DFT results

orthorhombic SnPb2Se3 in #44 | PBEsol | unit cell volume 332.4 Å³ | number of formula units Z 2
orthorhombic aluminum(II) oxide in #58 | r²SCAN | unit cell volume 115.4 Å³ | number of atoms in the cell 8 | volume per atom 14.43 Å³